We ran r2SCAN on Sc4PdAg2Ga [R-3m] and found that its reflectance (450 nm) is 40 %, its reflectance (550 nm) is 41 %, its reflectance (633 nm) is 43 % and its reflectance (650 nm) is 44 %.